Simulation summary

| formula | symmetry | system | functional | remark | result |
|---|---|---|---|---|---|
| CaRhIn4 | Pmma | electrons | r2SCAN + spin-orbit coupling | The undoped crystal's own electrons and holes change the coefficient by 10 μV/K or more up to 10²¹ per cm³ at 300 K, up to 10²¹ at 600 K and up to 10²¹ at 900 K, and the second set's often at heavier doping and lower temperature too. Those values, of which some even have their sign reversed, hang on the overlap, and on giving electrons and holes the same relaxation time. HSE06 gives these bands no gap | Seebeck coefficient S at T = 300 K and doping concentration 1e+18 cm⁻³ 0 μV/K; Seebeck coefficient S at T = 300 K and doping concentration 1e+19 cm⁻³ 0 μV/K; Seebeck coefficient S at T = 300 K and doping concentration 1e+20 cm⁻³ 1 μV/K; Seebeck coefficient S at T = 300 K and doping concentration 1e+21 cm⁻³ 3 μV/K |
| orthorhombic Nb3BeC(010) slab | Cmcm | - | DFT (r2SCAN) | - | specific surface energy 2.8 J m⁻² |